When In2Ga3AlSb6 [P3m1] is calculated with HSE06, the calculated band-gap energy is 0.37 eV.

We ran r²SCAN on CrFeRh2 [Pmmm] and found that its shortest Fe–Rh bond length is 2.61 Å and its shortest Cr–Rh bond length is 2.64 Å.

We ran r²SCAN on LaZrIn2 [P4/mmm] and found that its shortest Zr–In bond length is 3.14 Å and its shortest La–La distance is 3.34 Å.

When Cs2Se3S2 [C2/m] is calculated with r2SCAN+rVV10, the ⟨V_Bader⟩(Cs) is 39.2 Å³, the ⟨V_Bader⟩(Se) is 32.9 Å³ and the ⟨V_Bader⟩(S) is 31.5 Å³.

We ran LDA on MgCu2-type ScNi2 (uniaxial [001] strain of +2%, laterally clamped) and found that its DOS near EF (about ±0.2 eV) is 0.742 states/eV per atom.

When Pr3AlN [Pm-3m] is calculated with r2SCAN+rVV10, the intensity reflection coefficient at 450 nm is 51 %, the intensity reflection coefficient at 550 nm is 59 %, the intensity reflection coefficient at 633 nm is 58 % and the intensity reflection coefficient at 650 nm is 56 %.

When PtCuAu [Cmcm] is calculated with r²SCAN, the ρλ product along the least favorable axis is 10.5 ×10⁻¹⁶ Ω m².

We ran r²SCAN on U4Al7Si5 [I4/mmm] (remark: metallic, and in good metals electrons carry most of the heat) and found that its Pugh ratio (K/G) is 1.09, its speed of longitudinal sound waves is 5.01 km/s, its transverse acoustic velocity is 3.22 km/s, its mean acoustic wave velocity is 3.53 km/s, its Debye temperature (ΘD) is 399 K and its minimum lattice thermal conductivity is 0.92 W/m·K.

We ran r2SCAN+U on TlW2MoO8 [P-3m1] and found that its absolute local spin moment on Mo including SOC is 1.69 μ_B.

We ran r²SCAN on B2 LaMg [Pm-3m] (remark: without LO-TO splitting) and found that its highest optical phonon frequency at Γ is 200 cm⁻¹.

We ran r²SCAN on the 237Np Mössbauer spectrum of NaTlNpF6 [P-31c] and found that its Np isomer shift δ (vs. NpAl2) is -7 mm/s.

We ran r2SCAN+SOC on Ba4P2O [Cmce] (remark: The undoped crystal's own electrons and holes change the coefficient by 10 μV/K or more up to 10¹⁸ per cm³ at 900 K, and the second set's often at heavier doping and lower temperature too. Those values hang on the gap, and on giving electrons and holes the same relaxation time. r2SCAN usually makes a gap too narrow. HSE06 gives these bands a gap of 1.58 eV) and found that its Seebeck coefficient along a at zero doping and T = 900 K is -503 μV/K and its Seebeck tensor component Scc at 900 K without doping is -475 μV/K.

When AuSnAs2 [C2/m] is calculated with r²SCAN, the Im ε_inter at ħω = 0.5 eV is 19, the Im ε_inter at ħω = 0.75 eV is 26, the Im ε_inter at ħω = 1 eV is 33, the Im ε_inter at ħω = 1.25 eV is 35, the Im ε_inter at ħω = 1.5 eV is 30 and the Im ε_inter at ħω = 2 eV is 21.

When Sr4PbSeI2 [P2/m] is calculated with PBEsol, the V/N is 36.7 Å³/atom.

We ran r²SCAN on PbZrO3 [Cm] and found that its average phonon frequency of the Pb atoms is 68 cm⁻¹, its average phonon frequency of the Zr atoms is 223 cm⁻¹ and its average phonon frequency of the O atoms is 362 cm⁻¹.

When Ba2HgS3 [Pnma] (at 300 K) is calculated with r2SCAN+rVV10, the lattice thermal conductivity (kL) is 1.4 W/m·K, the κL (isotopically pure) is 1.4 W/m·K, the lattice thermal conductivity at a crystallite size of 100 nm is 0.97 W/m·K, the lattice component of thermal diffusivity is 0.95 mm²/s, the CV is 1.42 MJ/(m³ K) and the heat-capacity-weighted relative anharmonic linewidth (% of phonon frequency) is 3.7.